Calculated properties

| formula | space group | functional | remark | result |
|---|---|---|---|---|
| ScCoGe | #129 | r²SCAN | - | unit cell volume (6 atoms) 95.70 Å³; volume per atom 15.95 Å³ |
| RhSn$_{2}$ | #62 | MACE-MPA-0 (machine-learned potential) | - | unit cell volume 246.0 Å³; number of atoms in the cell 12 |
| Hg$_{2}$STe | #43 | MACE-MPA-0 (machine-learned potential) | - | unit cell volume 1022 Å³; number of formula units Z 8; volume per atom 31.93 Å³ |
| V$_{2}$Fe | #70 | GGA-PBEsol | - | volume of the conventional unit cell (Z = 8) 287.1 Å³; volume per atom 11.96 Å³ |
| Mg$_{31}$SnO$_{32}$ | #221 | r²SCAN | - | unit cell volume (64 atoms) 609.3 Å³; volume per atom 9.520 Å³ |
| lutetium monotelluride | #129 | CHGNet 0.3.0 (machine-learned potential) | doubtful: it relaxed to a cell whose proportions differ from the given one's by over 8% | unit-cell volume 110.3 Å³; number of formula units Z 2 |
| AgPd$_{2}$FeO$_{4}$ | #12 | GGA-PBEsol | - | unit cell volume 197.7 Å³; number of atoms in the cell 16; volume per atom 12.35 Å³ |
| LiPa$_{5}$Se$_{8}$ | #82 | r²SCAN | - | unit cell volume 665.8 Å³; number of formula units Z 2 |
| Sc$_{2}$Hf$_{3}$Al | #65 | r²SCAN | - | volume of the conventional unit cell (12 atoms) 256.3 Å³ |
| RuCu3Al5 | I-4m2 | GGA-PBEsol | - | unit cell volume 276.6 Å³; number of atoms in the cell 18; volume per atom 15.37 Å³ |
| Mo$_{7}$Tc | #123 | r²SCAN | - | cell volume 123.8 Å³; number of formula units Z 1 |
| ordered Ga$_{0.5}$Al$_{0.5}$Sb | #115 | PBEsol+D3(BJ) | - | unit cell volume (4 atoms) 112.3 Å³ |
| VW4Mo | P-3m1 | r²SCAN | - | unit cell volume (Z = 1) 92.52 Å³ |
| gadolinium orthoaluminate perovskite | - | r2SCAN0 | - | unit-cell volume (20 atoms) 204.0 Å³; volume per atom 10.20 Å³ |
| Lu$_{3}$NbO$_{7}$ | #63 | HSE | - | unit cell volume (44 atoms) 555.5 Å³; volume per atom 12.62 Å³ |
| Ni$_{3}$Ge$_{2}$ | #166 | r²SCAN | - | volume of the unit cell (hexagonal axes) 388.5 Å³; number of formula units Z 6; volume per atom 12.95 Å³ |